{"compound": "orthorhombic intermetallic YPdZn", "space_group": "Pnma, No. 62", "method": "r²SCAN", "free-carrier plasma energy without interband screening [eV]": 4.10, "minimum Drude plasma frequency over polarization directions [eV]": 2.69, "lowest volume plasmon energy Ep [eV]": 12.60, "LSPR quality factor −ε′/ε″ (λ = 633 nm)": 0.49, "αs (opaque sample) [%]": 38, "visible light transmission (VLT) through a 10 nm film [%]": 33}
{"compound": "monoclinic intermetallic Mg8Rh2Pd", "space_group": "C2/m, No. 12", "method": "r²SCAN", "interband ε2 at 3 eV": 11, "interband ε2 at 5 eV": 3.9}
{"compound": "tetragonal HfO2 (hafnium oxide)", "space_group": "I4/m, No. 87", "method": "PBE0", "calculated energy band gap [eV]": 6.84, "expt.": "HfO2 (phase not stated): band gap = 6.0 eV (gate oxide)"}
{"compound": "monoclinic Tl2HfSe3 (thallium hafnium selenide)", "space_group": "P21/m, No. 11", "method": "r2SCAN+rVV10", "me* [m₀]": 0.78}
{"compound": "GaTeSiAs", "system": "sheet, two layers, parallel, Te over Te", "method": "r2SCAN+D3(BJ)", "calculated energy band gap [eV]": 1.03}
{"compound": "amorphous W70B30", "method": "r²SCAN", "remark": "a learned potential made the glass; this method failed its lab check", "κ_total(100 K) [W/(m K)]": 1.94, "κ_total(150 K) [W/(m K)]": 2.77, "κ_total(200 K) [W/(m K)]": 3.57, "κ_total(250 K) [W/(m K)]": 4.37, "κ_total(400 K) [W/(m K)]": 6.77, "κ_total(500 K) [W/(m K)]": 8.38}
{"compound": "delafossite AlAgO2", "space_group": "R-3m, No. 166", "method": "r²SCAN", "G_Hill [GPa]": 63.52, "E_VRH [GPa]": 170.0, "C11 [GPa]": 320.7, "C12 [GPa]": 91.30, "C13 [GPa]": 67.00}
{"compound": "orthorhombic Sr2YFeO5 (strontium yttrium iron oxide)", "space_group": "Cmc21, No. 36", "method": "r2SCAN+U", "rms atomic displacement of strontium per Cartesian direction at 298 K [angstrom]": 0.084, "rms atomic displacement of yttrium per Cartesian direction at 298 K [angstrom]": 0.070, "rms atomic displacement of iron per Cartesian direction at 298 K [angstrom]": 0.073, "rms atomic displacement of oxygen per Cartesian direction at 298 K [angstrom]": 0.088}
{"compound": "tetragonal K2LiTaO4 (potassium lithium tantalum oxide)", "space_group": "I-4, No. 82", "method": "r²SCAN", "density-of-states mass of conduction electrons [m₀]": 0.59, "300 K effective density of conduction-band states NC [per cm³]": 1.1e+19, "spacing of the two lowest CBs [eV]": 1.51, "hole effective mass [m₀]": 13, "DOS effective mass m*_DOS (holes) [m₀]": 29, "effective density of states at the valence band edge at 300 K [per cm³]": 3.9e+21}
{"compound": "Ca2Ag5Zn", "space_group": "Cmcm", "method": "r²SCAN", "R(450 nm) [%]": 78, "R(550 nm) [%]": 81, "R(633 nm) [%]": 80, "R(650 nm) [%]": 80}
{"compound": "monoclinic Pd8GaTe2 (palladium gallium telluride)", "space_group": "C2/m, No. 12", "method": "r²SCAN", "R(450 nm) [%]": 48, "R(550 nm) [%]": 53, "R(633 nm) [%]": 55, "R(650 nm) [%]": 55}
{"compound": "TaRu2Pt", "space_group": "P4/mmm", "system": "(221) surface", "method": "r²SCAN", "surface energy σ [J m⁻²]": 2.90}
{"compound": "trigonal intermetallic Mg2ZrRh3", "space_group": "P-3m1, No. 164", "method": "r²SCAN", "remark": "metallic, and in good metals electrons carry most of the heat", "Pugh's ratio B/G": 2.14, "speed of longitudinal sound waves [km/s]": 5.51, "speed of sound (transverse waves) [km/s]": 2.95, "mean acoustic wave velocity [km/s]": 3.30, "Debye temperature TD [K]": 392, "minimum lattice thermal conductivity [W/(m K)]": 1.0}
{"compound": "orthorhombic BaTa2O6 (barium tantalum oxide)", "space_group": "Pbam, No. 55", "system": "conduction-band electrons", "method": "r2SCAN + SOC", "(S²σ/τ)_max at T = 300 K [×10¹⁰ W/(m K² s)]": 9.7, "(S²σ/τ)_max at T = 600 K [×10¹⁰ W/(m K² s)]": 28, "(S²σ/τ)_max at T = 900 K [×10¹⁰ W/(m K² s)]": 45}
{"compound": "hexagonal AlYO3", "space_group": "P63/mmc, No. 194", "method": "GGA-PBEsol", "formation energy from the elements [eV/atom]": -3.33, "expt.": "AlYO3 (perovskite, Pnma): formation enthalpy = -1813.4 kJ/mol (298 K)"}
{"compound": "Cu2MnTiS4", "space_group": "I-42m", "method": "HSE", "clamped-ion dielectric permittivity ε(∞)": 7.84, "index of refraction": 2.80, "n_max − n_min": 0.137, "normal-incidence reflectance below the band gap": 0.224, "electronic polarisability [Å³ per formula unit]": 25.6}
{"compound": "C6H10N4O", "space_group": "P-1", "method": "HSE06+D3", "calculated energy band gap [eV]": 5.12}
{"compound": "orthorhombic CoPSe", "space_group": "Pbca, No. 61", "system": "cobalt vacancy, under the most favorable growth conditions for the defect", "method": "r2SCAN with HSE06 band edges", "remark": "further charges may be stable", "E_form (EF at midgap) [eV]": 2.75}
{"compound": "orthorhombic KCdCl3 (potassium cadmium chloride)", "space_group": "Pnma, No. 62", "system": "(001) slab, outermost layer Cl, subsurface K, from the bulk band edges", "method": "HSE", "conduction band minimum below the vacuum level [eV]": 2.64}
{"compound": "Ag6Ga3Al2", "space_group": "R-3m", "method": "r²SCAN", "Fermi-level DOS projected onto Ag 4d orbitals (per eV per Ag atom)": 0.061, "Fermi-level DOS projected onto Ga 4s orbitals (per eV per Ga atom)": 0.14, "Fermi-level DOS projected onto Ga 4p orbitals (per eV per Ga atom)": 0.35, "Fermi-level DOS projected onto Al 3p orbitals (per eV per Al atom)": 0.35}
{"compound": "trigonal TiVSnC (titanium vanadium tin carbide)", "space_group": "P-3m1, No. 164", "method": "r²SCAN", "rigidity modulus [GPa]": 92, "Young's modulus [GPa]": 229}
{"compound": "orthorhombic ordered SnS1.5Te0.5", "space_group": "Pmc21, No. 26", "system": "2D sheet, 2 monolayers", "method": "rVV10", "cleavage energy Ecl [J m⁻²]": 0.37}
{"compound": "monoclinic RbTl2CeCl6 (rubidium thallium cerium chloride)", "space_group": "P21/c, No. 14", "method": "r2SCAN+U", "absolute local spin moment on Ce including SOC [μ_B]": 0.98, "spin contribution to the total magnetic moment with SOC [μB per formula unit]": 0.99}
{"compound": "VPO5", "space_group": "P4/nmm", "method": "rev-vdW-DF2", "photon energy at which the absorption coefficient reaches 10 μm⁻¹ [eV]": 2.038, "reflectivity at 589 nm [%]": 21.86, "refractive index at 589 nm": 2.631, "extinction coefficient k at 589 nm": 0.532, "refractive index at 193 nm": 1.802, "extinction coefficient k at 193 nm": 1.084}
{"compound": "trigonal Ba3YIn2O6 (barium yttrium indium oxide)", "space_group": "P-3m1, No. 164", "method": "r²SCAN", "mean atomic volume [A^3/atom]": 19.3}
{"compound": "tetragonal NaGaTe2 (sodium gallium telluride)", "space_group": "I-42d, No. 122", "method": "r²SCAN", "magnetic moment [μB per atom]": 0.00}
{"compound": "orthorhombic TiTaSi (titanium tantalum silicide)", "space_group": "Fddd, No. 70", "system": "(013) slab", "method": "r²SCAN", "work function [eV]": 4.31}
{"compound": "orthorhombic ThTaGe2 (thorium tantalum germanide)", "space_group": "Pnma, No. 62", "method": "r2SCAN+rVV10", "magnetic moment [μB per atom]": 0.00}
{"compound": "rhombohedral Na2PdCl6 (sodium palladium chloride)", "space_group": "R-3, No. 148", "system": "2D sheet, 1-layer slab", "method": "rVV10", "cleavage energy Ecl [J m⁻²]": 0.27}
{"compound": "monoclinic MgSc2TaN4 (magnesium scandium tantalum nitride)", "space_group": "P2/m, No. 10", "method": "r²SCAN", "R(450 nm) [%]": 25, "R(550 nm) [%]": 12, "R(633 nm) [%]": 12, "R(650 nm) [%]": 20}
{"compound": "RbCu3O2", "space_group": "P-3m1", "method": "r²SCAN", "energy above the ground-state hull [meV per atom]": 11, "atomization energy per atom [eV/atom]": 3.80, "calculated density [g/cc]": 4.38}
{"compound": "C4H12AuN", "space_group": "P4/nmm", "method": "r2SCAN+rVV10 shifted to the HSE06 gap", "n(E ⊥ c) at 589 nm": 2.05, "n (E ∥ c, λ = 589 nm)": 2.03}